Calculated properties

[r²SCAN+rVV10] SrYAgSe3 (strontium yttrium silver selenide) (P2_1/m, #11), at T = 600 K: frequency at which the normalised accumulated lattice thermal conductivity for 100 nm crystallites reaches 50% = 38 cm⁻¹, frequency at which the normalised accumulated lattice thermal conductivity for 100 nm crystallites reaches 90% = 129 cm⁻¹
[r²SCAN+rVV10] BaSrMgS3 (barium strontium magnesium sulfide) (Pnma, #62), at T = 600 K: frequency at which the normalised accumulated lattice thermal conductivity for 100 nm crystallites reaches 50% = 48 cm⁻¹, frequency at which the normalised accumulated lattice thermal conductivity for 100 nm crystallites reaches 90% = 179 cm⁻¹
[r²SCAN+rVV10] Al2SeS2 (C2/m, #12), at T = 300 K: frequency at which the normalised accumulated lattice thermal conductivity for 100 nm crystallites reaches 50% = 93 cm⁻¹, frequency at which the normalised accumulated lattice thermal conductivity for 100 nm crystallites reaches 90% = 198 cm⁻¹
[r2SCAN] β-FeP4 (C2/c), at 600 K: frequency at which the normalised accumulated lattice thermal conductivity for 100 nm crystallites reaches 50% = 157 cm⁻¹, frequency at which the normalised accumulated lattice thermal conductivity for 100 nm crystallites reaches 90% = 273 cm⁻¹
[r²SCAN+U] FeGeF6 (P-1, #2), at T = 600 K: frequency at which the normalised accumulated lattice thermal conductivity for 100 nm crystallites reaches 50% = 66 cm⁻¹, frequency at which the normalised accumulated lattice thermal conductivity for 100 nm crystallites reaches 90% = 382 cm⁻¹
[r²SCAN+U] MnFeSi2O6 (C2/c, #15), at T = 600 K: frequency at which the normalised accumulated lattice thermal conductivity for 100 nm crystallites reaches 50% = 93 cm⁻¹, frequency at which the normalised accumulated lattice thermal conductivity for 100 nm crystallites reaches 90% = 658 cm⁻¹
[r²SCAN+U] Fe3(BO3)F3 (P6_3/m, #176), at T = 300 K: frequency at which the normalised accumulated lattice thermal conductivity for 100 nm crystallites reaches 50% = 73 cm⁻¹, frequency at which the normalised accumulated lattice thermal conductivity for 100 nm crystallites reaches 90% = 216 cm⁻¹
[r²SCAN+U] Ti3V2O9 (C2/c), at 600 K: frequency at which the normalised accumulated lattice thermal conductivity for 100 nm crystallites reaches 50% = 96 cm⁻¹, frequency at which the normalised accumulated lattice thermal conductivity for 100 nm crystallites reaches 90% = 292 cm⁻¹
[r²SCAN+U] SrCaCo(PO4)2 (P-1, #2), at T = 600 K: frequency at which the normalised accumulated lattice thermal conductivity for 100 nm crystallites reaches 50% = 54 cm⁻¹, frequency at which the normalised accumulated lattice thermal conductivity for 100 nm crystallites reaches 90% = 243 cm⁻¹
[r²SCAN+U] ferropseudobrookite (FeTi2O5), at T = 300 K: frequency at which the normalised accumulated lattice thermal conductivity for 100 nm crystallites reaches 50% = 99 cm⁻¹, frequency at which the normalised accumulated lattice thermal conductivity for 100 nm crystallites reaches 90% = 348 cm⁻¹
[r²SCAN+U] CoO (cobalt oxide) (R-3m, #166), at T = 300 K: frequency at which the normalised accumulated lattice thermal conductivity for 100 nm crystallites reaches 50% = 157 cm⁻¹, frequency at which the normalised accumulated lattice thermal conductivity for 100 nm crystallites reaches 90% = 318 cm⁻¹
[r2SCAN] SrZrGe2O7 (C2, #5), at T = 300 K: frequency at which the normalised accumulated lattice thermal conductivity for 100 nm crystallites reaches 50% = 96 cm⁻¹, frequency at which the normalised accumulated lattice thermal conductivity for 100 nm crystallites reaches 90% = 304 cm⁻¹